Simulation summary

| Compound | Symmetry | Case | Theory | Remark | Result |
|---|---|---|---|---|---|
| Nb₃Rh₂Pt | P4/mmm | - | r2SCAN meta-GGA | - | CIE L* 84; color coordinate a* -2; yellowness (b*) 4; chroma C* 5 |
| Ta₃NbMn₂Ru₆ | I4mm | - | DFT (PBEsol) | - | volume per atom 15 Å^3/atom |
| Cd2Sb2O7 | Fd-3m | at 300 K | r2SCAN meta-GGA | - | median phonon mean free path for heat conduction 43 nm; v_median of heat-carrying phonons 3.0 km s⁻¹; median lifetime of heat-carrying phonons 16 ps |
| BaFeF₄ | Cmc2₁ | - | RPBE | - | enthalpy of formation -2.8 eV/atom |
| Ga₃IO₈ | P-42₁m | - | r²SCAN+rVV10 | - | density ρ 6.23 g/cm³; energy relative to competing phases 40 meV per atom; E_coh 4.19 eV/atom |
| Ca2V2O7 | C2/m | Dy on Ca's site | HSE06 hybrid DFT | further charges may be stable; 4f levels left out | (0/+1) level relative to the valence band maximum 3.76 eV; (0/+1) level's depth below the conduction band minimum 1.02 eV |
| TeSe2 | C2 | holes | HSE06 + SOC | - | thermopower S with 1e+18 carriers/cm³ at 300 K 510 uV/K; thermopower S with 1e+19 carriers/cm³ at 300 K 317 uV/K; thermopower S with 1e+20 carriers/cm³ at 300 K 157 uV/K; thermopower S with 1e+21 carriers/cm³ at 300 K 47 uV/K |
| LiEu₂Al(CN₂)₄ | C2/c | Mössbauer hyperfine parameters of 151Eu | r2SCAN meta-GGA | - | mean isomer shift δ with respect to EuF₃ -12.8 mm/s |
| BaIr₄Bi₁₂ | Im-3 | - | r²SCAN+rVV10 | - | electronic density of states at the Fermi level N(EF) 0.41 per eV per atom |
| La₂RhIr | P2₁/m | - | r2SCAN meta-GGA | - | Vzz(Rh) 6.47 ×10²¹ V/m²; asymmetry parameter η of the Rh EFG tensor 0.12 |
| Ba₂InZrS₅ | Cmc2₁ | - | r²SCAN+rVV10 | - | 44 component of the elastic stiffness tensor in Voigt notation 25.0 GPa; 55 component of the elastic stiffness tensor in Voigt notation 37.2 GPa; 66 component of the elastic stiffness tensor in Voigt notation 31.3 GPa |
| Hf2CrCo3 | R-3m | - | r2SCAN meta-GGA | - | Curie temp. 582 K; mean-field critical temperature 800 K; Weiss constant θ 786 K; magnon energy bandwidth 513 meV |
| SmRhBi | Pnma | (100) surface | r2SCAN meta-GGA | - | E_surf 1.1 J m-2 |
| Y2CoWO6 | R-3 | - | PET-OMat-S (machine-learned potential) | - | volume per atom 13 Å^3/atom |
| InSb(110) (F-43m)/MgAl₂O₄(110) (Fd-3m) interface | - | - | r²SCAN+rVV10 | - | work of separation (WoS) 0.543 J m-2; shortest interatomic distance across the interface 2.17 Å; interfacial dipole shift 0.0874 eV |
| MoSbOF9 | P21/c | - | r²SCAN+rVV10 shifted to the HSE06 gap | - | static index of refraction (electronic only) 1.58; clamped-ion dielectric permittivity ε(∞) 2.51; n at 589 nm 1.60; Δn (long-wavelength limit) 0.052; birefringence Δn at 589 nm 0.055; Abbe number (νd) 47 |
| MnGeO₃ | Pmma | - | r²SCAN+U | - | Vzz(Mn) -6.81 ×10²¹ V/m²; asymmetry parameter η of the Mn EFG tensor 0.99; magnitude of CQ(Mn) 54.3 MHz; Mn NQR frequency ν_NQR (highest line) 14.4 MHz; Vzz(Ge) -3.86 ×10²¹ V/m²; asymmetry parameter η of the Ge EFG tensor 0.54 |
| CoNi₄Ga₅ | P4/mmm | - | r2SCAN meta-GGA | - | cobalt 3d density of states at the Fermi energy per eV per cobalt atom 0.57; nickel 3d density of states at the Fermi energy per eV per nickel atom 0.47; gallium 4s density of states at the Fermi energy per eV per gallium atom 0.037; gallium 4p density of states at the Fermi energy per eV per gallium atom 0.20 |
| BiAs₃ | R-3m | (0001) surface, d_slab = 7.3 Å | WC | doubtful | WF 4.5 eV |
| Sc₅NiTe₂ | Pbam | - | r2SCAN meta-GGA | - | Vzz(Ni) 3.94 ×10²¹ V/m²; asymmetry parameter η of the Ni EFG tensor 0.49; magnitude of CQ(Ni) 15.4 MHz; Ni NQR frequency ν_NQR (highest line) 8.01 MHz; Vzz(Te) 2.94 ×10²¹ V/m²; asymmetry parameter η of the Te EFG tensor 0.89 |
| InAl₃P₃Sb | R3m | - | DD-RSH-CAM | - | calculated largest energy gap near the Fermi level 1.215 eV; calculated energy gap between occupied and unoccupied states 1.215 eV |
| Tm4Ni13C4 | Cmmm | - | r2SCAN meta-GGA | - | energy width ΔE of the hyperbolic window 0.00 eV; average imaginary part of the interband relative permittivity (800–2500 nm) 38 |
| CuMnVO4 | Cmcm | - | spin-polarised G0W0@HSE06 (with r²SCAN+U's spin-orbit coupling added) | - | conduction band edge spin splitting (HSE06+G0W0 with SOC) 0.00 eV; G0W0(HSE06) quasiparticle gap including SOC 2.46 eV; onset of unoccupied d states measured from EC (G0W0+SOC, HSE06 starting point) 0.00 eV |
| TiCoIrPt | Pmmm | - | r²SCAN + SOC | - | MAE per unit volume 6.29 MJ/m³; MAE 2.2 meV per magnetic atom |
| CsCuMgTe₃ | Cmcm | - | r2SCAN meta-GGA | - | width of the hyperbolic energy window 2.02 eV; CIELAB chroma 11; lightness in CIE L*a*b* colour space 66; CIELAB a* 5; b* (yellowness/blueness) 10; lowest plasma energy ħω_p over all polarisations 0.22 eV |
| Fm-3m ThGe(100) on Fd-3m Si(100) | - | - | r²SCAN+rVV10 | - | shortest interatomic distance across the interface 2.46 Å; interfacial dipole shift -0.75 eV |
| LiScO₂ | I4₁/amd | (100) surface | r2SCAN meta-GGA | - | E_surf 1.1 J m-2 |
| RhRuO₄ | I4₁md | - | r2SCAN meta-GGA | - | Vzz(Rh) -5.32 ×10²¹ V/m²; asymmetry parameter η of the Rh EFG tensor 0.77; Vzz(Ru) 13.7 ×10²¹ V/m²; asymmetry parameter η of the Ru EFG tensor 0.56; magnitude of CQ(Ru) 152 MHz; Ru NQR frequency ν_NQR (highest line) 43.2 MHz |
| Eu₃GdAl₈ | R3m | - | r2SCAN meta-GGA | - | Vzz(Gd) 1.63 ×10²¹ V/m²; asymmetry parameter η of the Gd EFG tensor 0.00; magnitude of CQ(Gd) 50.2 MHz; Gd NQR frequency ν_NQR (highest line) 25.1 MHz |
| orthorhombic PbHfO₃ | Pbam | - | r²SCAN+rVV10 | - | net magnetic moment μ 0.0 μ_B/atom |
| CuBe₂CoO₄ | P-3m1 | - | r²SCAN+U | - | net magnetic moment μ 0.0 μ_B/atom |
| tetragonal V₅Si₃ | - | (110) surface, top layer 2 V, then Si | r2SCAN meta-GGA | - | WF 4.0 eV |